Calculated properties

KLiTa2O6 in R3 by PBE → cell volume V (hexagonal axes) 381.3 Å³, number of formula units Z 3